HfV2Se6 (C2/m, no. 12) by r²SCAN+rVV10 -> electrons per atom (filled shells, Hf 5d) 2.8, electrons per atom (filled shells, V 3d) 3.7, band centre from the Fermi level (filled shells, V 3d) -2.26 eV, electrons per atom (filled shells, Se 4p) 4.4, band centre from the Fermi level (filled shells, Se 4p) -2.88 eV